{"formula": "LaFe4Si2", "sg": "R-3m", "xc": "r2SCAN", "conventional cell volume (hexagonal axes) [Å³]": 331.4, "number of atoms in the cell": 21}
{"formula": "LaLi2BiS4", "sg": "P2/m", "xc": "PBEsol", "unit-cell volume (Z = 1) [Å³]": 171.7}
{"formula": "CrCo₄Ga₃", "sg": "Pmmm", "xc": "MACE-MPA-0 (machine-learned potential)", "volume of the unit cell (Z = 1) [Å³]": 96.01}
{"formula": "Ti₅Pd₂₅Te₈", "sg": "I4/m", "xc": "r2SCAN", "unit cell volume (Z = 2) [Å³]": 1561, "volume per atom [Å³]": 20.54}